We ran r²SCAN+rVV10 on Yb2CdSe4 [Fd-3m] and found that its Yb 5d orbital occupancy per atom is 1.9, its Yb 4f orbital occupancy per atom is 13.3, its EF-referenced center of mass of the occupied Yb 4f partial DOS is -1.41 eV, its Cd 4d orbital occupancy per atom is 10, its EF-referenced center of mass of the occupied Cd 4d partial DOS is -7.86 eV and its Se 4p orbital occupancy per atom is 4.7.
We ran r2SCAN on RuCaO4 [P-1] (evaluated at temperature T = 600 K) and found that its lattice contribution to the thermal conductivity is 1.8 W/(m K), its lattice thermal conductivity κl in the absence of isotopic disorder is 1.8 W/(m K), its lattice thermal conductivity including grain-boundary scattering (100 nm grains) is 1.7 W/(m K), its thermal diffusivity due to phonons is 0.60 mm²/s, its constant-volume volumetric heat capacity ρc_v is 2.99 MJ/(m³ K) and its heat-capacity-weighted anharmonic phonon linewidth as a percentage of frequency is 6.2.
When a neutral Sb vacancy in YSb3Se6 [P21/m] (Sb-rich) is calculated with r²SCAN+rVV10, the formation energy E_f is 1.64 eV.
We ran HSE06 on a Cr substitutional on In in a-O0.5714In0.1429Ga0.1429Zn0.1429 (remark: this method failed its lab check; a learned potential made the glass) and found that its standard deviation of the (+3/+2) charge transition level above the VBM across sites is 0.42 eV, its standard deviation of the (+2/+1) charge transition level above the VBM across sites is 0.49 eV, its standard deviation of the (+1/0) charge transition level above the VBM across sites is 0.69 eV and its standard deviation of the (+3/+1) charge transition level above the VBM across sites is 0.30 eV.
We ran B1WC on CdAsP [I212121] (remark: doubtful: it includes the strain energy of another functional's geometry) and found that its alloy formation enthalpy from the I4122 parent compounds CdAs2 and CdP2 is 22.80 meV/atom.
We ran HSE06 on SnVO5P (001) [P-1] (top layer half a layer of SnO, then O, from the bulk band edges) and found that its surface electron affinity χ is 3.27 eV.
We ran r²SCAN+SOC on holes in Al2BaSi2 [Pnma] (remark: The undoped crystal's own electrons and holes change the coefficient by 10 μV/K or more up to 10²⁰ per cm³ at 300 K, up to 10²⁰ at 600 K and up to 10²¹ at 900 K, and the second set's often at heavier doping and lower temperature too. Those values, of which some even have their sign reversed, hang on the overlap, and on giving electrons and holes the same relaxation time. r2SCAN can close a real gap. HSE06 gives these bands no gap) and found that its (S²σ/τ)_max at room temperature is 5.2 ×10¹⁰ W/(m K² s), its (S²σ/τ)_max at T = 600 K is 12 ×10¹⁰ W/(m K² s) and its (S²σ/τ)_max at T = 900 K is 21 ×10¹⁰ W/(m K² s).
We ran r²SCAN+rVV10 on ordered Ta0.25Nb0.75Te2 [P-6m2] (remark: the magnetic order is undecided) and found that its largest local moment is 0.60 μB, its saturation magnetisation μ_0M_s is 0.06 T, its spin polarization ratio at the Fermi energy (absolute value) is 18 % and its E(lowest non-FM order) − E(FM) is 0.0 meV per magnetic atom.
We ran r2SCAN on CoCaGe3 [Cmmm] and found that its 3d-projected local density of states at the Fermi level per eV per calcium atom is 0.29, its 3d-projected local density of states at the Fermi level per eV per cobalt atom is 1.07, its 4s-projected local density of states at the Fermi level per eV per germanium atom is 0.038 and its 4p-projected local density of states at the Fermi level per eV per germanium atom is 0.28.
When TiK2F6 [P-3m1] is calculated with r2SCAN, the frequency of the strongest IR mode is 570 1/cm, the absolute infrared intensity of the most intense band is 1420 km/mol, the ΣI_IR is 2739 km/mol and the highest polar longitudinal optical phonon frequency is 678 1/cm.
When a vacant Al site in monoclinic AlGaO3 [C2/m] is calculated with HSE06 (remark: further charges may be stable), the ε(2+/+) − Ev is 0.35 eV, the Ec − ε(2+/+) is 4.83 eV, the ε(+/-) − Ev is 1.45 eV, the Ec − ε(+/-) is 3.73 eV, the ε(-/2-) − Ev is 1.83 eV and the Ec − ε(-/2-) is 3.36 eV.
When Os2Ca2O7 [C2] is calculated with r2SCAN, the elastic tensor component C44 is 87.0 GPa, the elastic tensor component C55 is 88.1 GPa, the elastic tensor component C66 is 93.0 GPa, the elastic tensor component C15 is -21.2 GPa, the elastic tensor component C25 is 13.1 GPa and the elastic tensor component C35 is -9.9 GPa.